compound & symmetry & case & method & result \\
\hline
Y2SeS2 & Immm, No. 71 & evaluated at temperature T = 600 K & r2SCAN+rVV10 & lattice thermal conductivity 3.7 W m⁻¹ K⁻¹; phonon thermal conductivity of the isotopically pure crystal 3.7 W m⁻¹ K⁻¹; κph with boundary scattering for 100 nm grains 2.6 W m⁻¹ K⁻¹; lattice thermal diffusivity αL 2.5 mm²/s; isochoric heat capacity Cv 1.49 MJ/(m³ K); specific-heat-weighted anharmonic phonon linewidth in percent of frequency 4.0 \\
Sr8Ga2Sn & C2/m, No. 12 & - & r2SCAN & gallium 4s occupation number per atom 1.7; barycentre of the filled part of the Ga 4s band referenced to the Fermi energy -5.68 eV; gallium 4p occupation number per atom 3.7; barycentre of the filled part of the Ga 4p band referenced to the Fermi energy -1.00 eV; tin 5s occupation number per atom 1.7; barycentre of the filled part of the Sn 5s band referenced to the Fermi energy -7.03 eV \\